triclinic WAuSe3 (space group P-1, triclinic), nonmagnetic calculation / r²SCAN+rVV10 / volume: 22.7 Å³/atom
a-(ZnO)0.773(In2O3)0.227 / r²SCAN+rVV10 (remark: a learned potential made the glass; this method failed its lab check; its conductivities tend to be low) / vibrational thermal conductivity at 100 K in the Allen–Feldman model: 0.451 W m⁻¹ K⁻¹ / vibrational thermal conductivity at 150 K in the Allen–Feldman model: 0.574 W m⁻¹ K⁻¹ / vibrational thermal conductivity at 200 K in the Allen–Feldman model: 0.656 W m⁻¹ K⁻¹ / vibrational thermal conductivity at 250 K in the Allen–Feldman model: 0.710 W m⁻¹ K⁻¹ / vibrational thermal conductivity at 400 K in the Allen–Feldman model: 0.791 W m⁻¹ K⁻¹ / vibrational thermal conductivity at 500 K in the Allen–Feldman model: 0.815 W m⁻¹ K⁻¹
Ra2IrO5 (space group Pnma) / r²SCAN+rVV10 / incompressibility: 92 GPa
L12 FePd3 (space group Pm-3m) / r²SCAN / average linear thermal expansion coefficient at 300 K: 13.1 ppm/°C / mean coefficient of linear thermal expansion from 300 to 1000 K: 13.6 ppm/°C / direction-averaged linear thermal expansivity at 300 K from a full quasi-harmonic calculation: 14.5 ppm/°C / electronic thermal expansion coefficient α_el: 0.1 ppm/°C / average Gruneisen parameter at 300 K: 2.57 / thermal pressure coefficient γ_V at 300 K: 7.2 MPa/K
orthorhombic-II hafnium dioxide, +1.2% (001) biaxial strain / r²SCAN / energy relative to the unstrained structure: 3.857 meV/atom / avg. in-plane stress (+ = tension): 5.081 GPa
orthorhombic MgY (space group Cmmm, orthorhombic) / r²SCAN / DOS at the Fermi level: 0.56 per eV per atom
cubic HgCs2SiCl6 (space group Fm-3m, cubic) / HSE06 / calculated band-gap energy: 2.70 eV
tetragonal SnCrPdO6 (space group P42nm, tetragonal), at a temperature of 600 K / r²SCAN / median mean free path of heat-carrying phonons: 24 nm / median group velocity of heat-carrying phonons: 3.7 km s⁻¹ / median lifetime of heat-carrying phonons: 5.7 ps